DFT (PBEsol) gives monoclinic Ni3Sb2Te2 (space group Cm) a unit-cell volume (Z = 2) of 268.7 Å³ and a volume per atom of 19.19 Å³.